Computed values

Compound; Symmetry; Method; Cell volume per atom [Å³/atom]
Ag4AuSn; C2, #5; PET-MAD-S 1.6 (machine-learned potential); 18.3
Ca2Y4PtAu5; I4/mmm, #139; PET-MAD-S 1.6 (machine-learned potential); 23.1
Rb3KCu2P2; Pm, #6; r2SCAN+rVV10; 27.7
Al3BP3As; Pmm2, #25; r2SCAN+D3(BJ)-ATM; 18.4